HP3-SiS<sub>2</sub> by PET-OMAD-S (machine-learned potential) => bulk modulus B<sub>0</sub> 24 GPa
BiTl<sub>2</sub>FeO<sub>6</sub> (R3) by DFT-PBEsol (remark: not the ground state) => second-order elastic constant C<sub>44</sub> 36.73 GPa, maximum spin magnetic moment on a single atom 3.783 μ_B, Poisson's ratio (Voigt–Reuss–Hill average) 0.363, longitudinal sound velocity v<sub>l</sub> (polycrystalline) 4.295 km s⁻¹, isotropic aggregate V<sub>S</sub> 1.992 km s⁻¹, θ<sub>D</sub> from elastic constants 279.6 K
Zr<sub>3</sub>TaC<sub>4</sub> (Pm-3m) by DFT-r2SCAN => DOS(E<sub>F</sub>) 0.20 per eV per atom
MgNi4Al8 (I4/mmm) by DFT-r2SCAN => bulk resistivity times mean free path along the axis where the product is largest 16.6 ×10⁻¹⁶ Ω m²
Ba<sub>2</sub>ZrO<sub>4</sub> (001) on Si (100) by r2SCAN+rVV10 => minimum interfacial distance 1.69 angstrom, interface dipole potential -3.75 eV
GdZn<sub>3</sub> (Cmcm) by DFT-r2SCAN => formation enthalpy -0.37 eV atom⁻¹
Cs<sub>7</sub>Li<sub>5</sub>As<sub>28</sub> (Fd-3m) by DFT-HSE06 => formation enthalpy -0.32 eV atom⁻¹
Ti<sub>3</sub>Mn<sub>2</sub>Ga<sub>3</sub> (P-62m) by DFT-r2SCAN => main component V<sub>zz</sub> of the EFG tensor at Ti 4.29 ×10²¹ V/m², η of the EFG at Ti 0.05, magnitude of C<sub>Q</sub>(Ti) 25.6 MHz, highest-frequency Ti NQR line 5.50 MHz, main component V<sub>zz</sub> of the EFG tensor at Mn 1.33 ×10²¹ V/m², η of the EFG at Mn 0.00
V<sub>5</sub>Ru<sub>6</sub>Si (P2/m) by DFT-r2SCAN => logarithmic volume derivative of the magnetic moment 2.96, K 267 GPa
Y<sub>2</sub>PtSn (P2<sub>1</sub>/m) by DFT-r2SCAN => L* value 77, redness (a*) -2, b* value 12, C*<sub>ab</sub> 12
PrNi<sub>2</sub>B<sub>2</sub>C (I4/mmm) by DFT-r2SCAN => vib. free energy (50 K) 68 meV atom⁻¹, vib. free energy (100 K) 67 meV atom⁻¹, vib. free energy (200 K) 57 meV atom⁻¹, vib. free energy (298 K) 39 meV atom⁻¹, vib. free energy (600 K) -51 meV atom⁻¹, vib. free energy (1000 K) -225 meV atom⁻¹
ErPtIn (P-62m), (11-21) surface, ending in 2 Pt over 2 Er by DFT-r2SCAN => work function Φ 3.77 eV